{"formula": "ordered Ba0.5Ca0.5As", "sg": "P-62m, hexagonal", "xc": "HSE06+SOC", "Seebeck coefficient along a at zero doping and T = 300 K [μV K⁻¹]": 569, "Seebeck coefficient along a at zero doping and T = 600 K [μV K⁻¹]": 451, "Seebeck coefficient along a at zero doping and T = 900 K [μV K⁻¹]": 386, "c-axis Seebeck coefficient α_c (undoped, T = 300 K) [μV K⁻¹]": -688, "c-axis Seebeck coefficient α_c (undoped, T = 600 K) [μV K⁻¹]": -454, "c-axis Seebeck coefficient α_c (undoped, T = 900 K) [μV K⁻¹]": -362}
{"formula": "Tl2ScInF6", "sg": "R-3, rhombohedral", "xc": "r²SCAN shifted to the HSE06 gap", "real part of the refractive index at 589 nm with the electric field perpendicular to c": 1.90, "c-axis refractive index at 589 nm": 2.07}
{"formula": "ordered Mg0.5Hg0.25Zn0.25Te", "sg": "Pmm2, orthorhombic", "case": "+1.6% (100) biaxial strain, out-of-plane dimension fixed", "xc": "DFT (LDA)", "ΔE vs. the undeformed cell [meV atom⁻¹]": 4.862, "mean in-plane stress (negative in compression) [GPa]": 1.491}
{"formula": "indium germanate", "sg": "C2/m, monoclinic", "case": "9 GPa", "xc": "mTASK", "electron band mass [m_0]": 0.30}
{"formula": "Th3AsN3", "sg": "R-3, rhombohedral", "xc": "DFT (r2SCAN)", "formation energy [eV/atom]": -1.82}
{"formula": "La2Ga3Ge2", "sg": "C2/m, monoclinic", "xc": "DFT (r2SCAN)", "absorption cross section per unit volume of a small sphere in water from 400 to 700 nm [μm²/μm³]": 11, "absorption cross section per unit volume of a small sphere in water from 700 to 1350 nm [μm²/μm³]": 4.7}
{"formula": "Tl4N2Br5", "sg": "C2/m, monoclinic", "xc": "r²SCAN+rVV10", "density of electronic states at ε_F [per eV per atom]": 0.29}
{"formula": "Ti4AlSnC2", "sg": "P-6m2, hexagonal", "xc": "DFT (r2SCAN)", "V_zz at the Al nucleus [×10²¹ V/m²]": -4.60, "(V_xx − V_yy)/V_zz at the Al site": 0.00, "absolute value of the nuclear quadrupole coupling constant of aluminum [MHz]": 16.3, "highest Al NQR frequency [MHz]": 4.89, "V_zz at the Sn nucleus [×10²¹ V/m²]": -29.6, "(V_xx − V_yy)/V_zz at the Sn site": 0.00}
{"formula": "RbHgUCl6", "sg": "P-31c, trigonal", "xc": "r²SCAN+rVV10", "electron effective mass m_e* along the c direction [m_0]": 42}
{"formula": "Ba3Y2TcO9", "sg": "P-3m1, trigonal", "xc": "DFT (r2SCAN)", "ρλ product along the least favorable axis [×10⁻¹⁶ Ω m²]": 955, "spin polarization P of the electric current [%]": 100}
{"formula": "Pr4CoBr5", "sg": "C2/m", "xc": "r²SCAN+rVV10", "formation energy [eV/atom]": -1.53}
{"formula": "amorphous Fe-B-Si (17 at.% B and 13 at.% Si, balance Fe)", "xc": "DFT (r2SCAN)", "remark": "a learned potential made the glass", "mass density ρ_m [g/cm^3]": 6.913, "⟨CN⟩": 12.05, "average bond length [angstrom]": 2.478, "energy of formation ΔE_f [eV/atom]": -0.046}
{"formula": "bismuth telluride iodide", "sg": "P3m1, trigonal", "case": "free carriers (electrons)", "xc": "r²SCAN+SOC", "remark": "The undoped crystal's own electrons and holes change the coefficient by 10 μV/K or more up to 10¹⁸ per cm³ at 600 K and up to 10¹⁹ at 900 K, and the second set's often at heavier doping and lower temperature too. Those values hang on the gap, and on giving electrons and holes the same relaxation time. r2SCAN usually makes a gap too narrow. HSE06 gives these bands a gap of 0.44 eV", "largest ratio of power factor to scattering time at 300 K [×10¹⁰ W/(m K² s)]": 2.7, "largest ratio of power factor to scattering time at 600 K [×10¹⁰ W/(m K² s)]": 8.6, "largest ratio of power factor to scattering time at 900 K [×10¹⁰ W/(m K² s)]": 16}
{"formula": "ZrIrAuZn", "sg": "I-4m2, tetragonal", "xc": "DFT (r2SCAN)", "volume [Å3/atom]": 16.4}
{"formula": "Mg6CoO8", "sg": "Fm-3m", "xc": "r²SCAN+U", "mass per unit volume [g/cm^3]": 3.81, "energy relative to the most stable decomposition products [meV atom⁻¹]": -1}
{"formula": "TiMnRuSn", "sg": "I-4m2", "xc": "DFT (r2SCAN)", "E_hull [meV atom⁻¹]": 78, "E_coh per atom [eV/atom]": 4.73, "mass per unit volume [g/cm^3]": 8.47, "formation energy with SOC [eV/atom]": -0.365}